1. lepidocrocite (FeO2H) (Cmcm): r2SCAN+U net magnetic moment 0.00 μB/atom
2. ScHfN (P-6m2): PET-MAD-S 1.6 (machine-learned potential) volume 15.3 Å³/atom
3. BaCaBi4O8 (R3m): r2SCAN distance to the next valence band 0.60 eV
4. β-PbO2 (P42/mnm): r2SCAN with spin–orbit coupling (remark: The undoped crystal's own electrons and holes change the coefficient by 10 μV/K or more up to 10²⁰ per cm³ at 300 K, up to 10²¹ at 600 K and up to 10²¹ at 900 K, and the second set's often at heavier doping and lower temperature too. Those values, of which some even have their sign reversed, hang on the overlap, and on giving electrons and holes the same relaxation time. r2SCAN can close a real gap. HSE06 gives these bands a gap of 0.07 eV) undoped Seebeck coefficient with scattering by density of states (300 K) -165 μV/K, undoped Seebeck coefficient with scattering by density of states (600 K) -98 μV/K, undoped Seebeck coefficient with scattering by density of states (900 K) -66 μV/K
5. VS2 (P42/mnm): PBEsol lowest optical phonon at the zone centre (negative if imaginary) 47.04 cm⁻¹
6. BaSm2ZnO5 (Pnma): HSE06+D3 (remark: 4f levels left out) theoretical band gap 4.59 eV
7. LiMn3Cl8 (C2/m): r2SCAN+U+rVV10 states at the Fermi level per eV per atom of its element (Mn 3d) 0.57, states at the Fermi level per eV per atom of its element (Cl 3p) 0.40
8. Cu2HgI3Cl (Cm): r2SCAN+rVV10 theoretical least direct gap 0.57 eV, theoretical band gap with spin-orbit coupling 0.50 eV
9. Li3MnSiO4(CO3) (P21/m): r2SCAN+U net magnetic moment 0.00 μB/atom
10. Y3(BO3)S3 (P-1): r2SCAN shifted to the HSE06 gap theoretical onset above band gap 0.55 eV, onset of direct absorption at 10 per μm 4.28 eV, direct absorption at 589 nm 0.00 per μm, efficiency of an ideal solar cell 0.5 μm thick by direct absorption 4.6 %
11. Pb3SnZnTe5 (R3m): r2SCAN (remark: doubtful: it includes the strain energy of another functional's geometry) formation energy -0.37 eV/atom
12. Ni5PtB6 (Cm): PET-OMat-S (machine-learned potential) lowest optical phonon at the zone centre (negative if imaginary) 115.6 cm⁻¹
13. IrO2H5Cl6 (C2/c): r2SCAN+rVV10 volume 15.7 Å³/atom
14. Tl2CuMnCl6 (I4/m): HSE06 theoretical least direct gap 1.81 eV, theoretical band gap with spin-orbit coupling 1.61 eV
15. hexagonal LaSeF(10-12) covered by tetragonal AlGaAs2(100) [zincblende (110)], lattice match 2: r2SCAN+rVV10 work of separation 0.753 J/m², shortest distance across 1.74 Å, interface dipole 1.52 eV
16. SrAl12O19 (P63mc): r2SCAN bulk over shear modulus 1.64, longitudinal sound speed 9.65 km/s, transverse sound speed 5.60 km/s, mean sound speed 6.21 km/s, Debye temperature 881 K, minimum lattice thermal conductivity 2.6 W/(m K)
17. K2InUBr6 (C2/m): r2SCAN+U magnetisation 0.088 T
18. Hf3Zr3FeTe2 (P-62m): r2SCAN site moments (Zr) 0.05 μB, site moments (Fe) 1.60 μB
19. Ca9Si4O16(O2) (P21/c), (001) surface: r2SCAN surface ionization energy 5.02 eV
20. Ba12FeRu3O28 (P1): r2SCAN largest atomic moment 2.15 μB, magnetisation 0.10 T, lead of parallel spins over the best other order 6 meV per magnetic atom
21. δ-BiB3O6, boron vacancy (V(B)), Wyckoff position 4a (0.0, 0.82, 0.08): r2SCAN with HSE06 band edges (remark: further charges may be stable) zero phonon line (electron capture at charge -1) 3.73 eV
22. LaPt3P (P4mm): r2SCAN reflectance (450 nm) 47 %, reflectance (550 nm) 50 %, reflectance (633 nm) 55 %, reflectance (650 nm) 57 %
23. CsRb2InBr4 (P2/m), +1.2% [010] uniaxial strain: DD-r2SCANH theoretical band gap 5.39 eV
24. Sc2AlIn3Se6 (Cm): MACE-MPA-0 (machine-learned potential) transverse speed of sound in a polycrystal 1.869 km/s, elastic Debye temperature 211.1 K